Ba2Sr8Ir (C2/m) was studied in r2SCAN meta-GGA, where its hull distance equals 46 meV atom⁻¹, its cohesive energy equals 2.38 eV atom⁻¹ and its D_calc equals 3.22 g/cm^3.
Within r²SCAN+rVV10, C14H18HgI2N2 (P-1) is found to have a hull distance of 145 meV atom⁻¹, a cohesive energy of 4.51 eV atom⁻¹, a D_calc of 2.57 g/cm^3 and a DFT+SOC formation energy of -0.103 eV atom⁻¹.
Within r²SCAN+rVV10, Fr2KScCl6 (Fm-3m) is found to have a hull distance of 0.0 meV atom⁻¹, a D_calc of 3.86 g/cm^3 and a DFT+SOC formation energy of -2.467 eV atom⁻¹.
Within r2SCAN meta-GGA, SrAsO3 (P1) is found to have a hull distance of 68 meV atom⁻¹, a cohesive energy of 4.90 eV atom⁻¹ and a D_calc of 4.16 g/cm^3.
K3NiNp2O9 (P3m1) was studied in r²SCAN+U, where its hull distance equals 78 meV atom⁻¹ and its D_calc equals 6.25 g/cm^3.
InUBr6 (C2/m) was studied in r²SCAN+rVV10, where its hull distance equals 131 meV atom⁻¹, its cohesive energy equals 3.45 eV atom⁻¹, its D_calc equals 4.82 g/cm^3 and its DFT+SOC formation energy equals -1.270 eV atom⁻¹.
CaBi2O4 (R-3m) was studied in r²SCAN+rVV10, where its hull distance equals 99 meV atom⁻¹, its cohesive energy equals 4.50 eV atom⁻¹, its D_calc equals 6.82 g/cm^3 and its DFT+SOC formation energy equals -1.720 eV atom⁻¹.
HgCd3Se4 (P-43m) was studied in r²SCAN+rVV10, where its hull distance equals 9 meV atom⁻¹, its cohesive energy equals 2.54 eV atom⁻¹, its D_calc equals 6.21 g/cm^3 and its DFT+SOC formation energy equals -0.600 eV atom⁻¹.
Within r²SCAN+rVV10, Rb4ScPa3Te8 (R-3m) is found to have a hull distance of 11 meV atom⁻¹, a cohesive energy of 4.23 eV atom⁻¹, a D_calc of 6.01 g/cm^3 and a DFT+SOC formation energy of -1.212 eV atom⁻¹.
Within r2SCAN meta-GGA, C-type Tm2Si2O7 (remark: 4f levels left out) is found to have a hull distance of 0.0 meV atom⁻¹ and a D_calc of 6.08 g/cm^3. In the lab, it shows a density of 5.91 g/cm³ (type C (monoclinic), powder, X-ray density).
Within r2SCAN meta-GGA, Na3PtPu3S8 (R-3m) is found to have a hull distance of 64 meV atom⁻¹, a cohesive energy of 4.39 eV atom⁻¹, a D_calc of 5.75 g/cm^3 and a DFT+SOC formation energy of -1.565 eV atom⁻¹.
Sr2GeS4 (Pnma) was studied in r²SCAN+rVV10, where its hull distance equals 52 meV atom⁻¹, its cohesive energy equals 4.50 eV atom⁻¹ and its D_calc equals 3.60 g/cm^3. When Sr2GeS4 (monoclinic, P21/m) is measured, the density is 3.56 g/cm³ (calculated from X-ray cell).